Calculated properties

We ran optB88-vdW on eta carbide (Fe2C) and found that its cell volume V (Z = 2) is 56.46 Å³. When HfPtSi [F-43m] is calculated with r2SCAN, the unit cell volume (Z = 4) is 223.8 Å³ and the volume per atom is 18.65 Å³. We ran PBE on the palladium thallium indium selenide Pd3TlInSe2 [R-3m, rhombohedral] and found that its volume of the conventional unit cell (hexagonal axes) is 443.7 Å³ and its number of atoms in the cell is 21. We ran PBEsol on anatase TiO2 [I41/amd] and found that its volume of the conventional unit cell (12 atoms) is 136.6 Å³. When Ir3Zn [P-6m2] is calculated with PBEsol, the unit cell volume is 55.55 Å³, the number of atoms in the cell is 4 and the volume per atom is 13.89 Å³. We ran revPBE on MnSiO3 clinopyroxene and found that its volume of the unit cell is 614.8 Å³ and its number of formula units Z is 8. We ran r2SCAN on La4Bi2O9 [P1] and found that its cell volume (15 atoms) is 298.5 Å³ and its volume per atom is 19.90 Å³. When Fe10SnPb [C2/m] is calculated with SevenNet-l3i5 (machine-learned potential) (remark: doubtful: it relaxed to a cell whose proportions differ from the given one's by over 8%), the volume of the unit cell (Z = 2) is 320.8 Å³. We ran r2SCAN on intermetallic BaCa2Sn [Cmcm, orthorhombic] and found that its conventional cell volume is 640.4 Å³ and its number of formula units Z is 4. We ran MACE-MPA-0 (machine-learned potential) on intermetallic Pd5Al [Pmmn, orthorhombic] and found that its cell volume V is 181.2 Å³, its number of formula units Z is 2 and its volume per atom is 15.10 Å³. We ran PBEsol on the rubidium sodium lithium oxide RbNaLi2O2 [Pmn2_1, orthorhombic] and found that its cell volume V is 188.2 Å³ and its number of formula units Z is 2. When Cl2 F3 I1 Si1 [Cmce, orthorhombic] is calculated with PET-MAD-S 1.6+D3(BJ) (machine-learned potential), the volume of the conventional unit cell (Z = 8) is 1262 Å³. When TiGe2 [P6222] is calculated with LDA, the volume of the conventional unit cell is 136.0 Å³ and the number of formula units Z is 3. We ran HSE03 on AgGa2Zn5 [I4/mmm] and found that its cell volume V (Z = 2) is 258.2 Å³. We ran PBEsol on the hafnium titanium silicide HfTiSi4 [F222, orthorhombic] and found that its unit cell volume is 356.3 Å³ and its number of formula units Z is 4. We ran LDA on zincblende TiC [F-43m, cubic] and found that its volume of the conventional unit cell is 100.3 Å³, its number of formula units Z is 4 and its volume per atom is 12.54 Å³. We ran r2SCAN on Ni2Cu4In7Sn [Pm] and found that its volume of the conventional unit cell is 270.3 Å³ and its number of formula units Z is 1. When ordered Hg0.25Cd0.75Te [R3m, rhombohedral] is calculated with PBEsol, the volume of the unit cell (hexagonal axes, 24 atoms) is 823.7 Å³ and the volume per atom is 34.32 Å³. We ran HSE06 on NaP [P212121] and found that its cell volume V (Z = 8) is 341.6 Å³. When C1 Cr2 La1 Si2 [P4/mmm, tetragonal] is calculated with SevenNet-0 (machine-learned potential), the unit-cell volume is 88.03 Å³, the number of formula units Z is 1 and the volume per atom is 14.67 Å³. We ran r²SCAN+rVV10 on W2MoTe6 [P3m1] and found that its volume of the unit cell is 239.0 Å³ and its number of formula units Z is 1. We ran GFN1-xTB (tight binding) on ordered Sn0.4Ge0.6 [R3m, rhombohedral] and found that its volume of the unit cell (hexagonal axes) is 825.8 Å³ and its number of atoms in the cell is 30. When the niobium phosphide NbP [Fm-3m, cubic] is calculated with PBE, the cell volume is 131.1 Å³ and the number of formula units Z is 4. We ran PBEsol on pyrite-type PtSb2 and found that its unit-cell volume is 269.8 Å³ and its number of atoms in the cell is 12.